{"compound": "γ-TaNO", "method": "r2SCAN", "volume of the unit cell (24 atoms) [Å³]": 324.4}
{"compound": "Mg14MnZn", "space_group": "P-6m2", "method": "r2SCAN", "cell volume (Z = 1) [Å³]": 340.8}